First-principles data

r²SCAN with HSE06 band edges run on burpalite (Na2CaZrSi2O7F2), hydrogen at an interstitial site, under the most favorable growth conditions for the defect finished: E_f(q = +1, E_F = E_VBM) = -2.53 eV, E_f(q = -1, E_F = E_VBM) = 6.49 eV
r²SCAN+rVV10 with HSE06 band edges run on CsSmSiS4 in P2_12_12_1, no. 19, vacant sulfur site, 4a site (0.11, 0.25, 0.85), most favorable growth conditions for the defect finished: E_f(q = +2, E_F = E_VBM) = -1.23 eV, E_f(q = +1, E_F = E_VBM) = 0.07 eV, E_f(q = 0, E_F = E_VBM) = 1.58 eV